Simulation summary

According to r²SCAN+rVV10, Xe(110) on TiO<sub>2</sub>(101) (I4<sub>1</sub>/amd) has an interface separation energy of 0.15 J/m^2, a shortest interatomic distance across the interface of 3.43 Å and an interface dipole Δ of -0.19 eV. At the r²SCAN+rVV10 level, Nb<sub>3</sub>Sn(100) on Y<sub>2</sub>Ti<sub>2</sub>O<sub>7</sub>(100) (remark: this method failed a lab check: work of separation) shows an interface separation energy of 2.50 J/m^2. At the r²SCAN+rVV10 level, AlAs(110) on Zn<sub>3</sub>P<sub>2</sub>(100) shows an interface separation energy of 1.72 J/m^2, a shortest interatomic distance across the interface of 2.36 Å and an interface dipole Δ of 0.08 eV. At the r²SCAN+rVV10 level, La<sub>10</sub>Si<sub>8</sub>O<sub>3</sub>(10-10) on LaPd<sub>3</sub>(110) shows an interface separation energy of 2.95 J/m^2, a shortest interatomic distance across the interface of 2.37 Å and a contact potential difference (CPD) of -1.22 eV. At the r²SCAN+rVV10 level, I41/amd HfSiO4(100) on P-3m1 ZrSe2(0001) shows an interface separation energy of 0.298 J/m^2, a shortest interatomic distance across the interface of 3.11 Å and an interface dipole Δ of -0.0336 eV. According to r²SCAN+rVV10, VN(100) on LaMg(100) has an interface separation energy of 1.94 J/m^2, a shortest interatomic distance across the interface of 2.39 Å and a contact potential difference (CPD) of 1.27 eV. According to r²SCAN+rVV10, Ru(0001) on V-ended V2AlC(0001) (211 MAX structure) (remark: this method failed its lab check) has a work of interfacial separation per unit area of 6.14 J/m^2, a work of adhesion (capped at twice the metal surface energy) of 6.14 J/m^2 and a contact angle of 27 deg. At the r²SCAN+rVV10 level, Bi<sub>2</sub>GeTe<sub>4</sub>(0001) on SrUO<sub>4</sub>(01-12) shows an interface separation energy of 0.31 J/m^2, a shortest interatomic distance across the interface of 3.09 Å and an interface dipole Δ of -0.02 eV.